Simulation summary

MACE-MPA-0 (machine-learned potential) predicts that Hf2CrZn (space group P4/mmm) has a unit cell volume of 70.25 Å³ and a number of atoms in the cell of 4.
LDA gives NaAgCaPbCl$_{6}$ (space group R3) a unit cell volume (hexagonal axes, Z = 3) of 752.2 Å³.
r2SCAN+rVV10 predicts that Cu$_{3}$TaSe$_{4}$ (space group I$\bar{4}$2m) has a unit cell volume of 343.4 Å³, a number of atoms in the cell of 16 and a volume per atom of 21.46 Å³.
PET-MAD-S 1.6 (machine-learned potential) predicts that SnGe$_{4}$Si$_{7}$ (space group Cm) has a unit cell volume (24 atoms) of 529.3 Å³.
PBEsol predicts that HfNi$_{2}$Cu$_{3}$ (space group P6/mmm) has a volume of the conventional unit cell (Z = 1) of 76.69 Å³.
r2SCAN+rVV10 predicts that Sr$_{2}$Bi$_{2}$S$_{5}$ (space group Pnma) has a volume of the unit cell of 935.3 Å³ and a number of formula units Z of 4.
r2SCAN predicts that TiNb$_{2}$ (space group I4/mmm) has a volume of the conventional unit cell (Z = 2) of 106.1 Å³.
r2SCAN+rVV10 gives BaSrMgSb$_{2}$ (space group Cmc2$_{1}$) a unit-cell volume of 707.4 Å³ and a number of atoms in the cell of 20.
r2SCAN gives BaZr2CAs2 (space group P4/mmm) a unit cell volume of 137.3 Å³ and a number of atoms in the cell of 6.
PET-OMat-S (machine-learned potential) gives ordered LiBr$_{0.5}$I$_{0.5}$ (space group P4/mmm) a unit cell volume of 97.11 Å³ and a number of atoms in the cell of 4.
LDA gives CaZrIr (space group P4/nmm) a unit cell volume (6 atoms) of 139.2 Å³.
r2SCAN gives Ti$_{3}$Co$_{2}$RuSi$_{3}$ (space group Cm) a volume of the unit cell of 268.8 Å³ and a number of atoms in the cell of 18.
r2SCAN+D3(BJ) predicts that ZnZrF$_{6}$ (space group R$\bar{3}$) has a cell volume (hexagonal axes) of 332.9 Å³ and a number of formula units Z of 3.
r2SCAN gives CaCdO$_{2}$ (space group P4/mmm) a volume of the conventional unit cell of 53.42 Å³ and a number of atoms in the cell of 4.
r2SCAN gives ZrGeTe$_{3}$ (space group Pnma) a unit-cell volume of 672.4 Å³, a number of formula units Z of 4 and a volume per atom of 33.62 Å³.
MACE-MPA-0 (machine-learned potential) gives SnSiO4 (space group P2) a unit cell volume of 285.5 Å³ and a number of atoms in the cell of 18.
r2SCAN predicts that CsAgF$_{2}$ (space group R$\bar{3}$m) has a volume of the conventional unit cell (hexagonal axes) of 356.2 Å³ and a number of formula units Z of 3.
r2SCAN predicts that ThFeAsN (space group P4/nmm) has a unit cell volume (Z = 2) of 145.0 Å³.
PET-OMat-S (machine-learned potential) gives WMo3 (space group Cmme) a unit-cell volume of 254.2 Å³ and a number of formula units Z of 4.
r2SCAN predicts that ordered Cd$_{0.25}$Zn$_{0.75}$S (space group I$\bar{4}$2m) has a volume of the unit cell of 334.2 Å³ and a number of atoms in the cell of 16.
r2SCAN gives CaLa$_{2}$ZrO$_{6}$ (space group R3) a cell volume (hexagonal axes) of 449.7 Å³ and a number of formula units Z of 3.
rev-vdW-DF2 predicts that Au$_{2}$CdGeSeSTe$_{2}$ (space group Cm) has a unit-cell volume of 449.8 Å³, a number of formula units Z of 2 and a volume per atom of 28.11 Å³.
r2SCAN+D3(BJ) gives BaIn$_{2}$Ir$_{4}$Sn$_{4}$ (space group I$\bar{4}$2m) a conventional cell volume (Z = 2) of 482.8 Å³.
r2SCAN gives Ti$_{6}$MoCo$_{5}$ (space group Immm) a unit-cell volume of 328.3 Å³, a number of formula units Z of 2 and a volume per atom of 13.68 Å³.